compound & symmetry & case & functional & surface energy [J m-2] \\
\hline
orthorhombic In$_{3}$GeO$_{6}$ & Cmc2$_{1}$ & (011) facet & r2SCAN & 0.46 \\
orthorhombic HfFeAl & Cmcm & (001) facet & r2SCAN & 2.08 \\
triclinic Hf$_{7}$AsO$_{16}$ & P1 & (211) facet & r2SCAN & 1.25 \\
cubic CaGdPt$_{4}$ & F-43m & (111) facet & r2SCAN & 1.49 \\
tetragonal Ag$_{2}$BeSnS$_{4}$ & I-4 & (100) facet, outermost layer S, subsurface S & r2SCAN & 0.59 \\
WTc3 & P42/mmc & (110) surface & r2SCAN & 3.22 \\
MnCoSi3 & Pbcn & (111) surface, no spin & r2SCAN & 2.21 \\
LaAlWO6 & P312 & (11-20) surface, 7.6 Å film & PET-OMat-S (machine-learned potential) & 1.25 \\
LiMg6ScO8 & Fm-3m & (110) surface & r2SCAN+rVV10 & 2.82 \\
cubic Ti$_{2}$TcIr & Fm-3m & (211) facet & r2SCAN+rVV10 & 3.45 \\
Ti2GaC MAX phase & P63/mmc & (0001) surface & r2SCAN & 2.28 \\
trigonal strontium dodecahydro-closo-dodecaborate & P31c & (10-10) facet, outermost layer H, subsurface a half-occupied layer of H, BH and BH & r2SCAN & 0.16 \\